First-principles data

Compound & Space group & Method & Result \\
\hline
Ge$_3$PbC$_4$ & Pm, #6 & r²SCAN & volume of the conventional unit cell (8 atoms) 122.0 Å³ \\
Dy3Pt7Ge4 & C2/m & r²SCAN & volume of the conventional unit cell 495.0 Å³; number of formula units Z 2 \\
RbFeO6I & P312 & r²SCAN & volume of the conventional unit cell 139.3 Å³; number of atoms in the cell 9 \\
ZnGa$_2$SiO$_6$ & Cmcm, #63 & r²SCAN & volume of the conventional unit cell 809.6 Å³; number of atoms in the cell 80; volume per atom 10.12 Å³ \\
Ga$_2$ReN$_3$ & Cm, #8 & r²SCAN & volume of the conventional unit cell 1783 Å³; number of formula units Z 26 \\
zinc-blende MgS & - & GGA-PBEsol & volume of the conventional unit cell (8 atoms) 180.3 Å³ \\
WO$_2$ & Fddd, #70 & revPBE & volume of the conventional unit cell 268.8 Å³; number of formula units Z 8 \\
3R-CuInO$_2$ & - & PET-OMat-S+D3(BJ) (machine-learned potential) & volume of the conventional unit cell (hexagonal axes) 166.9 Å³; number of atoms in the cell 12 \\
In$_5$BP$_3$Sb$_3$ & P3m1, #156 & SevenNet-0 (machine-learned potential) & volume of the conventional unit cell (12 atoms) 337.9 Å³ \\
NaZnAs & P4/nmm & GGA-PBEsol & volume of the conventional unit cell 119.7 Å³; number of formula units Z 2 \\
Al$_5$PSb$_4$ & R3m, #160 & GGA-PBEsol & volume of the conventional unit cell (hexagonal axes) 819.3 Å³; number of atoms in the cell 30 \\
Au$_2$Cu & I4/mmm, #139 & BEEF-vdW & volume of the conventional unit cell (Z = 2) 99.37 Å³; volume per atom 16.56 Å³ \\
Cu3MnO5 & C2/m & r²SCAN & volume of the conventional unit cell (36 atoms) 371.9 Å³; volume per atom 10.33 Å³ \\
GeO$_2$ & P4$_3$2$_1$2, #96 & GGA-PBEsol & volume of the conventional unit cell 178.5 Å³; number of atoms in the cell 12; volume per atom 14.88 Å³ \\
La$_{12}$ScPd$_{11}$AgSn$_{11}$ & Amm2, #38 & r²SCAN & volume of the conventional unit cell 3504 Å³; number of formula units Z 4 \\
In$_2$Al$_2$GaAs$_5$ & C2, #5 & LDA & volume of the conventional unit cell (20 atoms) 489.6 Å³ \\
Sc2Ru5B2As & P4/mbm & r²SCAN & volume of the conventional unit cell 260.0 Å³; number of formula units Z 2 \\
RuAg & R-3m, #166 & GGA-PBE & volume of the conventional unit cell (hexagonal axes, 6 atoms) 93.87 Å³ \\
AlB$_5$N$_6$ & P-62m, #189 & GFN1-xTB (tight binding) & volume of the conventional unit cell (Z = 1) 122.8 Å³; volume per atom 10.23 Å³ \\
double perovskite MgLa$_2$TiO$_6$ & - & PET-MAD-S 1.6 (machine-learned potential) & volume of the conventional unit cell 242.7 Å³; number of atoms in the cell 20; volume per atom 12.13 Å³ \\
fcc Cu & - & GFN1-xTB (tight binding) & volume of the conventional unit cell (4 atoms) 55.92 Å³; volume per atom 13.98 Å³ \\
Y6Ga2Al & P-62m & MACE-MPA-0 (machine-learned potential) & volume of the conventional unit cell (9 atoms) 242.6 Å³ \\
Dy$_2$CuAu & Fm-3m, #225 & GGA-PBEsol & volume of the conventional unit cell 341.9 Å³; number of formula units Z 4 \\
face-centered cubic Pt & - & AM05 & volume of the conventional unit cell 59.60 Å³; number of atoms in the cell 4 \\